First-principles data

When Na2CeGeSe4 (P2/m) is calculated with r2SCAN+rVV10 shifted to the HSE06 gap, the theoretical blueshift of the absorption onset from the bandgap is 0.10 eV, the direct absorption onset at α = 10 μm⁻¹ is 1.59 eV, the coefficient of direct absorption for 589 nm light is 6.4 per μm and the ideal PCE at 0.5 μm absorber thickness (direct transitions only) is 28.4 %. When Sr8Cr3N8 (C2/m) is calculated with r2SCAN shifted to the HSE06 gap, the theoretical blueshift of the absorption onset from the bandgap is 0.07 eV, the direct absorption onset at α = 10 μm⁻¹ is 0.68 eV, the coefficient of direct absorption for 589 nm light is 12 per μm and the ideal PCE at 0.5 μm absorber thickness (direct transitions only) is 13.0 %. We ran r2SCAN+rVV10 shifted to the HSE06 gap on Tl4ScPu3S8 (R-3m) and found that its theoretical blueshift of the absorption onset from the bandgap is 0.01 eV, its direct absorption onset at α = 10 μm⁻¹ is 2.34 eV, its coefficient of direct absorption for 589 nm light is 0.00 per μm and its ideal PCE at 0.5 μm absorber thickness (direct transitions only) is 18.3 %. We ran r2SCAN+rVV10 shifted to the HSE06 gap on La3ONTe2 (Pnma) and found that its theoretical blueshift of the absorption onset from the bandgap is 0.16 eV, its coefficient of direct absorption for 589 nm light is 0.82 per μm and its ideal PCE at 0.5 μm absorber thickness (direct transitions only) is 19.5 %. When CsLiThTe3 (Cmcm) is calculated with r2SCAN+rVV10 shifted to the HSE06 gap, the theoretical blueshift of the absorption onset from the bandgap is 0.17 eV, the direct absorption onset at α = 10 μm⁻¹ is 2.78 eV, the coefficient of direct absorption for 589 nm light is 0.00 per μm and the ideal PCE at 0.5 μm absorber thickness (direct transitions only) is 11.9 %. We ran r2SCAN shifted to the HSE06 gap on Cs2CrPu3O12 (R-3m) and found that its theoretical blueshift of the absorption onset from the bandgap is 0.15 eV, its direct absorption onset at α = 10 μm⁻¹ is 2.32 eV, its coefficient of direct absorption for 589 nm light is 2.5 per μm and its ideal PCE at 0.5 μm absorber thickness (direct transitions only) is 20.5 %. When Na2Sr3PaSe6 (C2/m) is calculated with r2SCAN+rVV10 shifted to the HSE06 gap, the theoretical blueshift of the absorption onset from the bandgap is 1.06 eV, the direct absorption onset at α = 10 μm⁻¹ is 4.29 eV, the coefficient of direct absorption for 589 nm light is 0.00 per μm and the ideal PCE at 0.5 μm absorber thickness (direct transitions only) is 6.9 %. We ran r2SCAN shifted to the HSE06 gap on Rb3LiCu2F9 (P-3m1) and found that its theoretical blueshift of the absorption onset from the bandgap is 0.08 eV and its direct absorption onset at α = 10 μm⁻¹ is 1.08 eV. When Na2UPu2Se6 (C2/m) is calculated with r2SCAN+rVV10 shifted to the HSE06 gap, the theoretical blueshift of the absorption onset from the bandgap is 0.05 eV, the direct absorption onset at α = 10 μm⁻¹ is 2.09 eV and the ideal PCE at 0.5 μm absorber thickness (direct transitions only) is 24.5 %. We ran r2SCAN+U+rVV10 shifted to the HSE06 gap on K2Fe2Br7 (P-1) and found that its theoretical blueshift of the absorption onset from the bandgap is 0.70 eV, its direct absorption onset at α = 10 μm⁻¹ is 3.24 eV, its coefficient of direct absorption for 589 nm light is 0.00 per μm and its ideal PCE at 0.5 μm absorber thickness (direct transitions only) is 5.6 %. When Ce3Sb2N2 (C2/m) is calculated with r2SCAN shifted to the HSE06 gap, the theoretical blueshift of the absorption onset from the bandgap is 0.31 eV, the direct absorption onset at α = 10 μm⁻¹ is 0.77 eV, the coefficient of direct absorption for 589 nm light is 56 per μm and the ideal PCE at 0.5 μm absorber thickness (direct transitions only) is 5.0 %. When Mg2CoH4 (Cmcm) is calculated with r2SCAN shifted to the HSE06 gap, the theoretical blueshift of the absorption onset from the bandgap is 0.21 eV, the direct absorption onset at α = 10 μm⁻¹ is 2.05 eV, the coefficient of direct absorption for 589 nm light is 12 per μm and the ideal PCE at 0.5 μm absorber thickness (direct transitions only) is 25.7 %. When SrMgBiF (P4/nmm) is calculated with r2SCAN+rVV10 shifted to the HSE06 gap, the theoretical blueshift of the absorption onset from the bandgap is 0.65 eV, the direct absorption onset at α = 10 μm⁻¹ is 2.68 eV, the coefficient of direct absorption for 589 nm light is 1.6 per μm and the ideal PCE at 0.5 μm absorber thickness (direct transitions only) is 13.5 %. We ran r2SCAN+rVV10 shifted to the HSE06 gap on CsAgInBr6 (C2) and found that its theoretical blueshift of the absorption onset from the bandgap is 0.07 eV, its direct absorption onset at α = 10 μm⁻¹ is 1.28 eV and its ideal PCE at 0.5 μm absorber thickness (direct transitions only) is 21.1 %. When Rb2Pu3AsO12 (P1) is calculated with r2SCAN shifted to the HSE06 gap, the theoretical blueshift of the absorption onset from the bandgap is 0.23 eV, the direct absorption onset at α = 10 μm⁻¹ is 3.28 eV, the coefficient of direct absorption for 589 nm light is 0.00 per μm and the ideal PCE at 0.5 μm absorber thickness (direct transitions only) is 16.0 %. When SrCuScTe2S (Cmcm) is calculated with r2SCAN shifted to the HSE06 gap, the theoretical blueshift of the absorption onset from the bandgap is 0.52 eV, the direct absorption onset at α = 10 μm⁻¹ is 2.44 eV, the coefficient of direct absorption for 589 nm light is 7.4 per μm and the ideal PCE at 0.5 μm absorber thickness (direct transitions only) is 18.3 %. When Rb2PbP2S6 (R-3m) is calculated with r2SCAN+rVV10 shifted to the HSE06 gap, the theoretical blueshift of the absorption onset from the bandgap is 0.08 eV, the direct absorption onset at α = 10 μm⁻¹ is 2.43 eV, the coefficient of direct absorption for 589 nm light is 4.6 per μm and the ideal PCE at 0.5 μm absorber thickness (direct transitions only) is 28.9 %. When K2PdP2 (Cmcm) is calculated with r2SCAN+rVV10 shifted to the HSE06 gap, the theoretical blueshift of the absorption onset from the bandgap is 0.42 eV, the direct absorption onset at α = 10 μm⁻¹ is 2.37 eV, the coefficient of direct absorption for 589 nm light is 0.53 per μm and the ideal PCE at 0.5 μm absorber thickness (direct transitions only) is 17.3 %. We ran r2SCAN shifted to the HSE06 gap on cobalt phosphoselenide (P2_1/c) and found that its theoretical blueshift of the absorption onset from the bandgap is 0.64 eV, its direct absorption onset at α = 10 μm⁻¹ is 2.09 eV, its coefficient of direct absorption for 589 nm light is 10 per μm and its ideal PCE at 0.5 μm absorber thickness (direct transitions only) is 15.2 %. When Li8CrS6 (P6_3cm) is calculated with r2SCAN shifted to the HSE06 gap, the theoretical blueshift of the absorption onset from the bandgap is 0.01 eV, the direct absorption onset at α = 10 μm⁻¹ is 2.55 eV, the coefficient of direct absorption for 589 nm light is 0.00 per μm and the ideal PCE at 0.5 μm absorber thickness (direct transitions only) is 15.1 %. When Ca3O2(AsO4) (Cmc2_1) is calculated with r2SCAN shifted to the HSE06 gap, the theoretical blueshift of the absorption onset from the bandgap is 0.02 eV, the direct absorption onset at α = 10 μm⁻¹ is 2.51 eV, the coefficient of direct absorption for 589 nm light is 0.00 per μm and the ideal PCE at 0.5 μm absorber thickness (direct transitions only) is 12.7 %. We ran r2SCAN shifted to the HSE06 gap on BaNiScS3 (P-1) and found that its theoretical blueshift of the absorption onset from the bandgap is 0.04 eV, its direct absorption onset at α = 10 μm⁻¹ is 1.67 eV and its ideal PCE at 0.5 μm absorber thickness (direct transitions only) is 32.0 %. When Na3Mg2UTe6 (C2/m) is calculated with r2SCAN+rVV10 shifted to the HSE06 gap, the theoretical blueshift of the absorption onset from the bandgap is 0.14 eV, the direct absorption onset at α = 10 μm⁻¹ is 1.66 eV, the coefficient of direct absorption for 589 nm light is 18 per μm and the ideal PCE at 0.5 μm absorber thickness (direct transitions only) is 29.5 %. We ran r2SCAN+rVV10 shifted to the HSE06 gap on SrCa2BiP (P4/mmm) and found that its theoretical blueshift of the absorption onset from the bandgap is 0.11 eV, its direct absorption onset at α = 10 μm⁻¹ is 1.36 eV, its coefficient of direct absorption for 589 nm light is 27 per μm and its ideal PCE at 0.5 μm absorber thickness (direct transitions only) is 8.6 %. We ran r2SCAN+rVV10 shifted to the HSE06 gap on Mn4In4Se5S5 (Cm) and found that its theoretical blueshift of the absorption onset from the bandgap is 1.08 eV, its direct absorption onset at α = 10 μm⁻¹ is 2.87 eV, its coefficient of direct absorption for 589 nm light is 0.51 per μm and its ideal PCE at 0.5 μm absorber thickness (direct transitions only) is 11.9 %. We ran r2SCAN+rVV10 shifted to the HSE06 gap on Ag3OsBr2Cl6 (C2/m) and found that its theoretical blueshift of the absorption onset from the bandgap is 0.20 eV, its direct absorption onset at α = 10 μm⁻¹ is 0.80 eV, its coefficient of direct absorption for 589 nm light is 15 per μm and its ideal PCE at 0.5 μm absorber thickness (direct transitions only) is 13.0 %. When Cs2CrVS4 (Fddd) is calculated with r2SCAN+rVV10 shifted to the HSE06 gap, the theoretical blueshift of the absorption onset from the bandgap is 0.15 eV, the direct absorption onset at α = 10 μm⁻¹ is 1.95 eV and the ideal PCE at 0.5 μm absorber thickness (direct transitions only) is 27.3 %. When Tl3AcU2Te6 (C2/m) is calculated with r2SCAN+rVV10 shifted to the HSE06 gap, the theoretical blueshift of the absorption onset from the bandgap is 0.37 eV, the direct absorption onset at α = 10 μm⁻¹ is 1.41 eV, the coefficient of direct absorption for 589 nm light is 8.8 per μm and the ideal PCE at 0.5 μm absorber thickness (direct transitions only) is 22.1 %. We ran r2SCAN shifted to the HSE06 gap on Sr2CePuN4 (P2/m) and found that its theoretical blueshift of the absorption onset from the bandgap is 0.05 eV, its direct absorption onset at α = 10 μm⁻¹ is 1.78 eV, its coefficient of direct absorption for 589 nm light is 22 per μm and its ideal PCE at 0.5 μm absorber thickness (direct transitions only) is 31.6 %. We ran r2SCAN+rVV10 shifted to the HSE06 gap on Mg2Cd3Se5 (I-4m2) and found that its theoretical blueshift of the absorption onset from the bandgap is 0.04 eV, its direct absorption onset at α = 10 μm⁻¹ is 3.50 eV, its coefficient of direct absorption for 589 nm light is 0.00 per μm and its ideal PCE at 0.5 μm absorber thickness (direct transitions only) is 16.2 %. We ran r2SCAN+rVV10 shifted to the HSE06 gap on BiIn2Se4I (Pnma) and found that its theoretical blueshift of the absorption onset from the bandgap is 0.07 eV, its direct absorption onset at α = 10 μm⁻¹ is 2.70 eV, its coefficient of direct absorption for 589 nm light is 0.00 per μm and its ideal PCE at 0.5 μm absorber thickness (direct transitions only) is 17.4 %. When SnV3O9 (Cc) is calculated with r2SCAN+U shifted to the HSE06 gap, the theoretical blueshift of the absorption onset from the bandgap is 0.10 eV, the direct absorption onset at α = 10 μm⁻¹ is 2.09 eV, the coefficient of direct absorption for 589 nm light is 11 per μm and the ideal PCE at 0.5 μm absorber thickness (direct transitions only) is 23.4 %.